First-principles data

Compound & Space group & System & Theory & Result \\
\hline
Ba3Se2Te & P-3m1 & - & WC & calculated smallest direct gap 1.915 eV \\
Ba2HfSTe2Se & Immm & +1.6% biaxial strain in the (010) plane, other dimensions held & M11 & calculated smallest direct gap 5.464 eV \\
Fr2NbSeBr5 & I4mm & (100)-oriented surface, 3.8 Å film & GGA-PBEsol & calculated smallest direct gap 1.581 eV \\
Sc2Te2Se & Cc & +4.5% shear strain between [010] and [001] & GW (G0W0@HSE06) & calculated smallest direct gap 1.737 eV \\
ordered Sc0.5In0.25Al0.25N & P2/m & - & DD-RSH-CAM & calculated smallest direct gap 2.952 eV \\
ordered Ga0.875Al0.125S & P3m1 & +0.5% uniaxial strain along [11-20] & HSE06+D3(BJ) & calculated smallest direct gap 2.736 eV; energy relative to the unstrained cell 0.187 meV/atom; uniaxial stress, positive in tension 0.573 GPa \\
RbPbBr3 & Pnma & - & HSE06@PBE & calculated smallest direct gap 3.729 eV \\
ordered Mg0.25Cd0.25Zn0.5O & R3m & - & HSE & calculated smallest direct gap 1.950 eV \\